DFT results

Ag2CdGeTe4 (space group I-4)
functional: r2SCAN+rVV10
me*: 0.07 mₑ

Sn3SiGe4 (space group Pmm2), at 6 GPa
functional: GFN1-xTB (tight binding)
remark: without LO-TO splitting
highest-frequency Γ mode without LO–TO splitting: 396 cm-1

NiAs-type RhTe(10-10) deposited on orthorhombic PbZrO₃(001)
functional: r2SCAN+rVV10 with HSE06 band edges
remark: this method failed a lab check: a barrier's change between two metals on one substrate
Ec − EF at the interface: 2.28 eV
EF − Ev at the interface: 1.25 eV

orthorhombic Na₄Cr₂O₈·3H₂O (space group Fdd2)
functional: r²SCAN
shear elastic modulus: 18.0 GPa
E: 46.1 GPa
Poisson ratio: 0.28
crystal density: 2.49 g/cm^3
K: 34.4 GPa
universal elastic anisotropy index: 0.39